First-principles data

| formula | space group | theory | bulk modulus [GPa] |
|---|---|---|---|
| CsClF6 | R-3m | GGA-PBEsol | 10 |
| tetragonal Al2Mn3MoGe2 | #115 | r2SCAN meta-GGA | 123 |
| SrNi4As2 | P42/mnm | r2SCAN meta-GGA | 128 |
| trigonal WZnF6 | #149 | GGA-PBEsol | 57 |
| Cu2In4Se7 | C2 | r²SCAN+rVV10 | 45 |
| orthorhombic CuPd6V2 | #69 | r2SCAN meta-GGA | 177 |
| Mg7Mn5V4O16 | P-4m2 | r2SCAN meta-GGA | 171 |
| tetragonal Ac3AsS2 | #139 | r2SCAN meta-GGA | 72 |